ZnBeSiO4 (space group R3) was studied in HSE, where its calculated least direct gap equals 6.14 eV.

Within r2SCAN+rVV10, Cs2In2O3 (space group P213) is found to have a lowest optical vibration at Γ of 19 cm⁻¹ and a highest vibration at Γ, with the longitudinal shift of 678 cm⁻¹.

BaYCuS3 (space group P21/m) was studied in r²SCAN, where its field gradient Vzz (Cu) equals 0.87 ×10²¹ V/m², its field gradient's asymmetry (Cu) equals 0.08, its quadrupole coupling size (Cu) equals 4.63 MHz and its highest NQR line (Cu) equals 2.32 MHz.

GaSnI₂Cl (space group Cmcm, no. 63) was studied in r2SCAN+rVV10 shifted to the HSE06 gap, where its refractive index at long wavelengths equals 2.61, its electronic permittivity equals 6.80, its refractive index at 589 nm equals 2.91, its birefringence at long wavelengths equals 0.273, its birefringence at 589 nm equals 0.423 and its onset of direct absorption at 1 per μm equals 2.60 eV.

Within r²SCAN, Mg₂TaN₃ (space group C2/c, no. 15) (T/K = 300) is found to have a frequency below which heat is carried (50%) of 62 cm-1 and a frequency below which heat is carried (90%) of 175 cm-1.

Within r2SCAN+rVV10, ErNiSb (110) (F-43m) with a phosphorus (010) (Cmce) overlayer is found to have a work of separation of 1.26 J/m², a shortest distance across of 2.22 Å and an interface dipole of 0.85 eV.

Within r2SCAN+rVV10, C₄H₁₂N₆O₃ (space group P-1, no. 2) is found to have an energy above hull of 258 meV/atom, a cohesive energy of 4.14 eV/atom and a density of 1.50 g/cm³.

Within RPA+ on r2SCAN's orbitals, Naᵢ migration in Si₂N₂O (orthorhombic, charge state +1) (remark: this method missed its lab check) is found to have a migration barrier (along [0 0 1]) of 0.56 eV.